At the r²SCAN level, Pd6Au2Sb (space group C2/m) shows a resistivity times mean free path along worst axis of 16.8 ×10⁻¹⁶ Ω m².
At the r2SCAN+rVV10 level, Sn-119 Moessbauer spectrometry of CaSnSe2 (space group P4/mmm) shows an isomer shift against CaSnO3 or SnO2 (Sn) of 3.70 mm/s and a field gradient's asymmetry (Sn) of 0.00.
According to HSE, EuO (space group Fm-3m) has a calculated gap of one spin of 4.85 eV.
At the r2SCAN+rVV10 level, Pr3Au3Sb4 (space group I-43d) (at 300 K) shows a cubic forces at classical thermal displacements percent of harmonic of 19, a four phonon percent of heat carrying phonons scattering of 4 and a tunnelling percent of conductivity of 8.
According to r2SCAN+rVV10, C10H10BrNS (space group P-1) has an elastic constant (C11) of 20.4 GPa, an elastic constant (C12) of 7.9 GPa, an elastic constant (C13) of 6.7 GPa, an elastic constant (C22) of 29.8 GPa, an elastic constant (C23) of 8.5 GPa and an elastic constant (C33) of 19.3 GPa.
According to optB88-vdW, TaSn3S5Te3 (space group Pm) has a volume of 27.9 Å³/atom.
At the r2SCAN+rVV10 level, K6IBr3Cl2 (space group C2/m) shows an electron density of states mass of 0.39 m_e, an effective density of conduction states at 300 K of 6.2e+18 per cm³, a distance to the next conduction band of 1.79 eV, a hole mass of 3.5 m_e, a hole density of states mass of 3.3 m_e and an effective density of valence states at 300 K of 1.5e+20 per cm³.
At the r²SCAN level, BaAu2GaGe (space group I-4m2) shows a wavelength (dip in reflectance) of 550 nm and a reflectance (dip in reflectance) of 56 %.
According to r²SCAN, La5YS6 (space group C2/m) has an elastic constant (C46) of 30.5 GPa.
At the r²SCAN level, O3-type sodium chromium disulfide shows a shear modulus of 43 GPa and a Young's modulus of 107 GPa.
At the r²SCAN level, SrMgPd2Si2 (space group P-3m1) shows a wavelength (dip in reflectance) of 410 nm and a reflectance (dip in reflectance) of 27 %.
According to r²SCAN, LaRhSn5 (space group P4/mmm) has an electrons per atom (filled shells, Sn 5s) of 1.5, a band centre from the Fermi level (filled shells, Sn 5s) of -7.49 eV, an electrons per atom (filled shells, Sn 5p) of 2.4 and a band centre from the Fermi level (filled shells, Sn 5p) of -3.37 eV.
According to PET-OMAD-S (machine-learned potential), Hf2RuCu (space group Fm-3m) (+1.6% uniaxial strain along [110], other dimensions held) has a lowest optical phonon at the zone centre (negative if imaginary) of 81.28 cm⁻¹.
At the r2SCAN, with independent particles level, YPtGa (space group Pnma) shows a film's extinction coefficient k at 193 nm of 1.79 and a film's refractive index n at 193 nm of 1.52.
At the r2SCAN+rVV10 level, Nb3Ir2Se10 (space group P-1) shows a plasma frequency of 1.39 eV, a rms Fermi velocity of 2.47 ×10⁵ m/s, a resistivity times mean free path of 67.0 ×10⁻¹⁶ Ω m², a lowest plasma frequency of 0.46 eV, a highest plasma frequency of 1.89 eV and a resistivity times mean free path along best axis of 41.2 ×10⁻¹⁶ Ω m².
At the r2SCAN+rVV10 level, the (0 1 0) face of InAsSe3 (space group Cmc2_1) (terminated by Se over Se and As) shows a surface energy of 0.15 J/m2.
At the r2SCAN+rVV10 level, GaSnBr3 (space group R3c) shows a formation energy of -0.65 eV/atom.
According to r2SCAN+rVV10, P63/mmc La(0001) on P-4m2 InGaP2(112) [zincblende (110)] has a shortest distance across of 2.87 Å and an interface dipole of -1.08 eV.
According to PET-OMat-S (machine-learned potential), Fe2CoAl2Ga2 (space group Fmmm) (1 + 1 superlattice) has a formation energy of -0.26 eV/atom.
At the HSE level, ZnB2O4 (zinc metaborate) (space group I-4) shows a calculated least direct gap of 7.35 eV.
According to GGA-PBEsol, TiTc2Sb (space group Fm-3m) has a volume of 15.4 Å³/atom.
According to GGA-PBEsol, TaNb2N3 (space group Imm2) (remark: without LO-TO splitting) has a highest zone-center phonon of 594 cm-1.
According to HSE, Ba3HfTi2O9 (space group Amm2) (-2.25% biaxial strain in the (010) plane) has a calculated smallest direct gap of 4.129 eV.
According to PET-OMAD-S (machine-learned potential), ordered In0.25Ga0.75N (space group Cm) has a shear modulus (Hill average) of 80.99 GPa, a Young's modulus (Hill average) of 208.9 GPa, a highest zone-centre vibration of the computed cell of 659.4 cm⁻¹, an energy of mixing from InN and GaN in the P63mc structure of 48.05 meV/atom, a Poisson's ratio (Hill average) of 0.289 and a Vickers hardness (empirical estimate) of 12.23 GPa.